Computed values

With DFT (PBE), we obtain for Fe1 O6 Os1 Sr2 (space group #225) a conventional cell volume (40 atoms) of 500.5 Å³ and a volume per atom of 12.51 Å³.

Calculations on fluorite-type barium dichloride with PBE+D3(BJ) yield a volume of the conventional unit cell (12 atoms) of 387.3 Å³.

Calculations on Cu1 Pd8 Si2 (space group #12) with r2SCAN meta-GGA yield a unit cell volume of 317.7 Å³, a number of atoms in the cell of 22 and a volume per atom of 14.44 Å³.

With TM, we obtain for GaSbO4 (space group F-43m) a unit cell volume of 607.6 Å³ and a number of formula units Z of 4.

With r2SCAN+rVV10, we obtain for K2 S4 Ta1 Tl1 (space group #40) a conventional cell volume of 899.5 Å³ and a number of formula units Z of 4.

Calculations on GaH2F (space group P4/mmm) with DFT (PBEsol) yield a cell volume V (4 atoms) of 47.33 Å³ and a volume per atom of 11.83 Å³.

Calculations on Al1 B1 P2 (space group #156) with PET-MAD-S 1.6 (machine-learned potential) yield a volume of the unit cell (Z = 1) of 63.78 Å³.

Calculations on Hf2 K1 Sc1 Se6 (space group #38) with PET-OMat-S (machine-learned potential) yield a conventional cell volume (20 atoms) of 578.3 Å³.

Calculations on B3 aluminium antimonide with r2SCAN meta-GGA yield a unit cell volume of 235.7 Å³ and a number of formula units Z of 4.

Calculations on Hg1 Sc2 Se1 Te3 (space group #1) with r2SCAN+D3(BJ)-ATM+SOC yield a unit cell volume of 240.3 Å³ and a number of formula units Z of 1.

With PBE+D3(BJ), we obtain for Mo1 S2 Se2 V1 (space group #187) a cell volume (Z = 1) of 109.2 Å³ and a volume per atom of 18.20 Å³.

Calculations on Ta5C2Ge2Sn (space group R3m) with r2SCAN meta-GGA yield a unit cell volume (hexagonal axes) of 536.9 Å³ and a number of atoms in the cell of 30.

With MS2, we obtain for InAl3P3N (space group Pmm2) a cell volume V of 146.8 Å³ and a number of formula units Z of 1.

Calculations on C1 Li6 S1 (space group #187) with r2SCAN meta-GGA yield a unit cell volume of 96.35 Å³ and a number of formula units Z of 1.

Calculations on Fe2 Ni8 Pd1 Pt1 (space group #6) with DFT (PBE) yield a cell volume V (Z = 1) of 142.9 Å³ and a volume per atom of 11.91 Å³.

Calculations on Ga2 Li1 Pt2 Y1 (space group #164) with r2SCAN meta-GGA yield a unit cell volume of 104.9 Å³ and a number of atoms in the cell of 6.

Calculations on MgSn2As2 (space group R-3m) with HSE06 hybrid DFT yield a cell volume (hexagonal axes, Z = 3) of 361.3 Å³.

With r2SCAN meta-GGA, we obtain for Au1 Ba2 Cu5 Pt4 (space group #65) a unit-cell volume (Z = 2) of 441.0 Å³.

Calculations on SbNSe (space group P21/c) with HSE06+D3(BJ) (remark: doubtful: the cell isn't fully relaxed) yield a volume of the unit cell (Z = 4) of 364.4 Å³ and a volume per atom of 30.37 Å³.

With DFT (PBEsol), we obtain for C4 Ge1 Si5 (space group #160) a unit cell volume (hexagonal axes) of 364.6 Å³ and a number of formula units Z of 3.

With HSE06 hybrid DFT, we obtain for Hf4CB3 (space group Pm-3m) a volume of the unit cell (8 atoms) of 109.0 Å³.

With Stillinger-Weber (force field), we obtain for Hg1 S2 Zn1 (space group #115) a volume of the unit cell of 89.23 Å³, a number of formula units Z of 1 and a volume per atom of 22.31 Å³.

Calculations on SrCuNi2F8 (space group Cmmm) with MACE-MPA-0 (machine-learned potential) yield a unit-cell volume of 333.4 Å³ and a number of atoms in the cell of 24.

Calculations on alpha-hafnium metal with DFT (PBE) yield a unit cell volume of 45.25 Å³ and a number of atoms in the cell of 2.